Calculated properties

trigonal Ta₃N₂ in No. 162; DFT-r2SCAN; density ρ: 15.46 g cm⁻³; decomposition energy (negative if stable): 50 meV per atom; atomization energy per atom: 7.80 eV per atom; total density of states (TDOS) at EF: 0.26 per eV per atom
monoclinic Ag₂In in No. 15; DFT-r2SCAN; bulk modulus B0: 85 GPa
cubic NiRuP in No. 216; DFT-r2SCAN; electronic DOS at the Fermi energy: 0.42 per eV per atom
monoclinic CuScS₂ in No. 12; DFT-r2SCAN; Vzz(Cu): 1.45 ×10²¹ V/m²; EFG asymmetry parameter η at the Cu site: 0.52; modulus of the copper nuclear quadrupole coupling e²Qq/h: 7.72 MHz; highest ν_NQR(Cu): 4.03 MHz; Vzz(Sc): 0.35 ×10²¹ V/m²; EFG asymmetry parameter η at the Sc site: 0.44
tetragonal DyPt₂Si₂ in No. 129; DFT-r2SCAN; ΔHf: -1.17 eV per atom
monoclinic Nb₂NiS₄ in No. 12; DFT-r2SCAN; nickel 3d density of states at the Fermi energy per eV per nickel atom: 0.52; niobium 4d density of states at the Fermi energy per eV per niobium atom: 1.09; sulfur 3p density of states at the Fermi energy per eV per sulfur atom: 0.14
monoclinic GeTa₂O₆ in No. 9, Ge self-interstitial; DFT-HSE06; transition level (4+/2+) above Ev: 1.50 eV; transition level (4+/2+) below Ec: 1.80 eV
Si₀.₈₄Zr₀.₁₆O₀.₆₆₉N₀.₈₈₇ glass; r²SCAN+rVV10 (remark: a learned potential made the glass; this method failed its lab check; its conductivities tend to be low); AF thermal conductivity at 100 K: 0.417 W/m·K; AF thermal conductivity at 150 K: 0.629 W/m·K; AF thermal conductivity at 200 K: 0.789 W/m·K; AF thermal conductivity at 250 K: 0.909 W/m·K; AF thermal conductivity at 400 K: 1.13 W/m·K; AF thermal conductivity at 500 K: 1.20 W/m·K
cubic YbNi₄Au(110) in No. 216, terminated by a half layer of Ni, with YbNi₂Au beneath; DFT-r2SCAN; surface relaxation Δz of the outer Ni atoms (relative to the slab center, outward positive): -0.20 Å
tetragonal BaPd₂As in No. 141; r²SCAN+rVV10; average QTAIM charge of Ba: 1.42 e; average QTAIM charge of Pd: -0.47 e; average QTAIM charge of As: -0.48 e
CaY2Au4Al in R-3m; DFT-r2SCAN; calcium 3d density of states at the Fermi energy per eV per calcium atom: 0.28; yttrium 4d density of states at the Fermi energy per eV per yttrium atom: 0.87; gold 5d density of states at the Fermi energy per eV per gold atom: 0.076; aluminum 3p density of states at the Fermi energy per eV per aluminum atom: 0.54
orthorhombic TiWC in No. 31; PET-OMAD-S (machine-learned potential); ΔHf: -0.52 eV per atom
tetragonal NiRh₃In₄ in No. 139; DFT-r2SCAN (remark: elastically unstable); density ρ: 10.6 g cm⁻³
CoIn4 in Pm-3m; DFT-HSE06; theoretical energy band gap: 0.00 eV
monoclinic C₈H₆Br₂HgN₄ in No. 14, p-type carriers; r²SCAN with spin–orbit coupling; thermoelectric power (TEP) at 900 K with doping of 1e+18 per cubic centimetre: 746 uV/K; thermoelectric power (TEP) at 900 K with doping of 1e+19 per cubic centimetre: 548 uV/K; thermoelectric power (TEP) at 900 K with doping of 1e+20 per cubic centimetre: 351 uV/K; thermoelectric power (TEP) at 900 K with doping of 1e+21 per cubic centimetre: 162 uV/K
orthorhombic ordered Cs₀.₇₅Na₀.₂₅Pb in No. 63, 300 K; DFT-r2SCAN; lattice thermal conductivity (kL): 0.18 W/m·K; κL (isotopically pure): 0.18 W/m·K; lattice thermal conductivity at a grain size of 100 nm: 0.16 W/m·K; lattice thermal diffusivity: 0.20 mm²/s; volumetric heat capacity at constant volume: 0.90 MJ/(m³ K); mode-heat-capacity-weighted average anharmonic linewidth as a percentage of frequency: 5.5
trigonal OsCl₆ in No. 162; r²SCAN+rVV10; first-neighbor distance r(Os–Cl): 2.28 Å
tetragonal RbNaO in No. 129; DFT-r2SCAN; Vzz(Rb): -0.101 ×10²¹ V/m²; EFG asymmetry parameter η at the Rb site: 0.00; modulus of the rubidium nuclear quadrupole coupling e²Qq/h: 0.325 MHz; highest ν_NQR(Rb): 0.163 MHz; Vzz(Na): 0.61 ×10²¹ V/m²; EFG asymmetry parameter η at the Na site: 0.00
Y8SeS3 in R-3m; r²SCAN+rVV10; Drude plasma energy ħΩ_p: 2.22 eV; Fermi-surface rms average of vF: 3.01 ×10⁵ m/s; product of electrical resistivity ρ and carrier mean free path λ: 33.8 ×10⁻¹⁶ Ω m²; ωp,min: 2.21 eV; maximum plasma frequency: 2.22 eV; electrical resistivity times electron mean free path (ρ·λ) for transport along the best axis: 31.9 ×10⁻¹⁶ Ω m²
Sr3BiP in Pm-3m; r²SCAN+rVV10; ΔHf: -1.11 eV per atom
hexagonal LaCuGa in No. 187; DFT-r2SCAN; Vzz(Cu): 10.9 ×10²¹ V/m²; EFG asymmetry parameter η at the Cu site: 0.00; modulus of the copper nuclear quadrupole coupling e²Qq/h: 58.0 MHz; highest ν_NQR(Cu): 29.0 MHz; Vzz(Ga): 10.0 ×10²¹ V/m²; EFG asymmetry parameter η at the Ga site: 0.00
orthorhombic Ca₂Pt₄Zn₃ in No. 64; DFT-r2SCAN; calcium 3d density of states at the Fermi energy per eV per calcium atom: 0.24; platinum 5d density of states at the Fermi energy per eV per platinum atom: 0.19; zinc 3d density of states at the Fermi energy per eV per zinc atom: 0.009
orthorhombic Li₃AuS₂ in No. 72; DFT-r2SCAN; conduction-band effective mass along a: 0.38 m_0; electron effective mass along b: 0.45 m_0; conduction-band effective mass along c: 0.47 m_0
CaMgAuAl in C2/m; DFT-r2SCAN; energy width ΔE of the hyperbolic window: 0.00 eV; mean imaginary part of the interband dielectric function from 800 to 2500 nm: 38
monoclinic HfTiIr₂Sb₂ in No. 6; DFT-r2SCAN; me* (DOS): 0.75 m_0; Nc at room temperature: 1.6e+19 per cm³; CB1–CB2 separation: 0.10 eV; effective mass of holes: 0.72 m_0; hole DOS mass mdh: 2.6 m_0; effective density of states in the valence band at room temperature: 1e+20 per cm³
monoclinic Be₂MnF₆ in No. 15; r²SCAN with spin–orbit coupling; MCA constant: 0.038 MJ/m³; MAE: 0.025 meV per magnetic atom; spin-only saturation magnetization μ₀M_s: 0.55 T
ilmenite-type calcium stannate, Sb-on-Sn substitution, growth conditions giving the lowest defect formation energy; r²SCAN with HSE06 band edges; formation energy at the VBM for charge state +1: -3.20 eV; formation energy at the VBM for charge state -1: 5.49 eV
Y2AgAu3Al4 in P-4m2; DFT-r2SCAN; real part of the dielectric function at 633 nm: -5.5; imaginary part of the relative permittivity at 633 nm: 11
HgCdSeS in R3m; DFT-HSE06; theoretical energy band gap: 0.66 eV
monoclinic Ag₂CoF₆ in No. 14; DFT-HSE06; theoretical energy band gap: 0.83 eV
rhombohedral Bi₂TeS₂(0001) in No. 160; r²SCAN+D4; E_surf: 0.16 J/m^2
SrPdZnGa in R3m; DFT-r2SCAN; electronic DOS at the Fermi energy: 0.46 per eV per atom